First-principles data

C₂₄H₂₆N₄O₆S₂ [P1̄] by r2SCAN+rVV10 shifted to the HSE06 gap -> calculated onset–gap separation (E_onset − E_gap) 0.07 eV, E_onset (direct absorption, α = 10/μm) 2.68 eV, 589 nm absorption coefficient due to k-conserving transitions 0.00 per μm, photovoltaic efficiency limit of a 0.5 μm film from direct optical transitions 8.5 %
AgMoF₆ [P1̄] by r2SCAN+U shifted to the HSE06 gap -> calculated onset–gap separation (E_onset − E_gap) 0.22 eV, E_onset (direct absorption, α = 10/μm) 2.65 eV, 589 nm absorption coefficient due to k-conserving transitions 0.88 per μm, photovoltaic efficiency limit of a 0.5 μm film from direct optical transitions 17.9 %